r2SCAN meta-GGA run on Al2Se3 (Cc) finished: lattice thermal conductivity along the most conductive direction at 300 K (BTE, r2SCAN) = 7.04 W/m-K
r2SCAN+rVV10 run on ordered In0.125Ga0.875Sb (F-43m), at 300 K finished: phonon frequency below which 50% of the heat is carried = 34 cm^-1, phonon frequency below which 90% of the heat is carried = 78 cm^-1